DFT results

At the DFT (PBE) level, Fe3NiP2 in Pmn2_1 shows a conventional cell volume of 131.9 Å³ and a number of formula units Z of 2.
According to r2SCAN meta-GGA, Ba2Zn7In in P-4m2 has a volume of the conventional unit cell of 227.8 Å³ and a number of formula units Z of 1.
At the r2SCAN+D3 level, LuNiSi3 in Cmmm shows a unit cell volume (Z = 4) of 307.4 Å³ and a volume per atom of 15.37 Å³.
At the r2SCAN meta-GGA level, LuAlO3 in R32 shows a conventional cell volume (hexagonal axes, 30 atoms) of 330.5 Å³ and a volume per atom of 11.02 Å³.
At the r2SCAN meta-GGA level, SrCaAuN in Cmcm shows a unit-cell volume of 346.7 Å³ and a number of atoms in the cell of 16.
According to SevenNet-l3i5 (machine-learned potential), LuInO3 in R-3c has a unit-cell volume (hexagonal axes, 30 atoms) of 421.7 Å³.
According to r2SCAN+U, CsMnNbO4 in I-4 has a cell volume V (Z = 2) of 326.5 Å³ and a volume per atom of 23.32 Å³.
According to MEAM (force field), TiV2 in I4/mmm (remark: doubtful: it relaxed to a cell whose proportions differ from the given one's by over 8%) has a conventional cell volume of 91.23 Å³ and a number of formula units Z of 2.